First-principles data

| Compound | Symmetry | Method | Result | measured |
|---|---|---|---|---|
| cubic CaAuBi | - | r2SCAN+rVV10 | energy above hull 0.0 meV/atom; cohesive energy 3.65 eV/atom; states at Fermi level 0.09 per eV per atom; unenhanced Sommerfeld coefficient 0.63 mJ/(mol K²); density 9.15 g/cm³; formation energy with spin-orbit coupling -0.782 eV/atom | - |
| Ni5ZnAl6 | Cmmm | DFT-r2SCAN | energy above hull 57 meV/atom; cohesive energy 4.41 eV/atom; states at Fermi level 0.29 per eV per atom; unenhanced Sommerfeld coefficient 8.3 mJ/(mol K²); density 5.94 g/cm³ | - |
| K3Cu2MnBr9 | P-3m1 | r2SCAN+U+rVV10 | energy above hull 45 meV/atom; states at Fermi level 0.18 per eV per atom; unenhanced Sommerfeld coefficient 6.5 mJ/(mol K²); density 4.15 g/cm³ | - |
| Ba2LaTe3 | C2/m | r2SCAN+rVV10 | energy above hull 32 meV/atom; cohesive energy 4.69 eV/atom; states at Fermi level 0.39 per eV per atom; unenhanced Sommerfeld coefficient 5.58 mJ/(mol K²); density 5.61 g/cm³; formation energy with spin-orbit coupling -1.985 eV/atom | - |
| TiNi4Zn3 | Pmma | DFT-r2SCAN | energy above hull 16 meV/atom; cohesive energy 3.78 eV/atom; states at Fermi level 0.38 per eV per atom; unenhanced Sommerfeld coefficient 7.12 mJ/(mol K²); density 8.32 g/cm³ | - |
| ZrAgGa | P-62m | DFT-r2SCAN | energy above hull 75 meV/atom; cohesive energy 4.21 eV/atom; states at Fermi level 0.28 per eV per atom; unenhanced Sommerfeld coefficient 1.95 mJ/(mol K²); density 8.17 g/cm³ | - |
| CaGa4 | C2/m | DFT-r2SCAN | energy above hull 0.0 meV/atom; cohesive energy 3.11 eV/atom; states at Fermi level 0.15 per eV per atom; unenhanced Sommerfeld coefficient 1.80 mJ/(mol K²); density 5.34 g/cm³ | - |
| TiP | P63/mmc | DFT-r2SCAN | energy above hull 0.0 meV/atom; cohesive energy 5.35 eV/atom; states at Fermi level 0.39 per eV per atom; unenhanced Sommerfeld coefficient 1.84 mJ/(mol K²); density 4.23 g/cm³ | density 4.269 g/cm³ (X-ray) |
| Sc2CoGa | Fm-3m | DFT-r2SCAN | energy above hull 20 meV/atom; cohesive energy 4.42 eV/atom; states at Fermi level 0.37 per eV per atom; unenhanced Sommerfeld coefficient 3.52 mJ/(mol K²); density 5.21 g/cm³ | - |
| LaNi2Zn | R-3m | DFT-r2SCAN | energy above hull 0.0 meV/atom; cohesive energy 4.03 eV/atom; states at Fermi level 0.54 per eV per atom; unenhanced Sommerfeld coefficient 5.12 mJ/(mol K²); density 7.43 g/cm³ | - |
| ScPd6Au2 | P42/mnm | DFT-r2SCAN | energy above hull 0.0 meV/atom; cohesive energy 4.41 eV/atom; states at Fermi level 0.46 per eV per atom; unenhanced Sommerfeld coefficient 9.72 mJ/(mol K²); density 12.58 g/cm³; formation energy with spin-orbit coupling -0.474 eV/atom | - |
| Rh3AgIn4 | R-3m | DFT-r2SCAN | energy above hull 79 meV/atom; cohesive energy 3.95 eV/atom; states at Fermi level 0.32 per eV per atom; unenhanced Sommerfeld coefficient 5.92 mJ/(mol K²); density 10.6 g/cm³ | - |
| YRhPt2Ge2 | P-3m1 | DFT-r2SCAN | energy above hull 57 meV/atom; cohesive energy 5.65 eV/atom; states at Fermi level 0.40 per eV per atom; unenhanced Sommerfeld coefficient 5.70 mJ/(mol K²); density 11.63 g/cm³; formation energy with spin-orbit coupling -0.851 eV/atom | - |
| FeCoNi2 | Cmmm | DFT-r2SCAN | energy above hull 46 meV/atom; cohesive energy 4.75 eV/atom; states at Fermi level 0.65 per eV per atom; unenhanced Sommerfeld coefficient 6.12 mJ/(mol K²); density 8.84 g/cm³ | - |
| La4Ge5Si2 | P2/m | DFT-r2SCAN | energy above hull 24 meV/atom; cohesive energy 4.83 eV/atom; states at Fermi level 0.40 per eV per atom; unenhanced Sommerfeld coefficient 10.4 mJ/(mol K²); density 6.17 g/cm³ | - |
| La3Co2Ge4 | C2/m | DFT-r2SCAN | energy above hull 44 meV/atom; cohesive energy 4.76 eV/atom; states at Fermi level 0.56 per eV per atom; unenhanced Sommerfeld coefficient 11.97 mJ/(mol K²); density 6.79 g/cm³ | - |